DFT results

| Compound | Symmetry | Theory | Result |
|---|---|---|---|
| 3R graphite (carbon) | - | r2SCAN+rVV10 | compliances at 0 K (S11 + S12) 0.79 1/TPa; compliances at 0 K (S13) 0.09 1/TPa; compliances at 0 K (S33) 25.5 1/TPa |
| Mn$_5$B$_3$ | I4/mcm | r²SCAN | compliances at 0 K (S11 + S12) 2.67 1/TPa; compliances at 0 K (S13) -0.98 1/TPa; compliances at 0 K (S33) 4.12 1/TPa |
| tetragonal zinc orthotitanate | - | r²SCAN | compliances at 0 K (S11 + S12) 5.15 1/TPa; compliances at 0 K (S13) -3.34 1/TPa; compliances at 0 K (S33) 8.78 1/TPa |
| Cr5Ge3 | I4/mcm | r²SCAN | compliances at 0 K (S11 + S12) 5.33 1/TPa; compliances at 0 K (S13) -1.50 1/TPa; compliances at 0 K (S33) 7.90 1/TPa |
| orthorhombic SZO | Pnma | r²SCAN | compliances at 0 K (S11) 4.69 1/TPa; compliances at 0 K (S22) 4.25 1/TPa; compliances at 0 K (S33) 4.87 1/TPa; compliances at 0 K (S12) -0.91 1/TPa; compliances at 0 K (S13) -1.61 1/TPa; compliances at 0 K (S23) -1.19 1/TPa |
| ZnSe2O5 | Pbcn | r²SCAN | compliances at 0 K (S11) 12.9 1/TPa; compliances at 0 K (S22) 11.8 1/TPa; compliances at 0 K (S33) 20.1 1/TPa; compliances at 0 K (S12) -2.32 1/TPa; compliances at 0 K (S13) -6.30 1/TPa; compliances at 0 K (S23) -6.29 1/TPa |
| Sr$_3$ZnPtO$_6$ | R$\bar{3}$c | r²SCAN | compliances at 0 K (S11 + S12) 4.17 1/TPa; compliances at 0 K (S13) -1.16 1/TPa; compliances at 0 K (S33) 4.79 1/TPa |
| Sc$_2$AsTe | P6$_3$/mmc | r²SCAN | compliances at 0 K (S11 + S12) 7.10 1/TPa; compliances at 0 K (S13) -2.66 1/TPa; compliances at 0 K (S33) 9.24 1/TPa |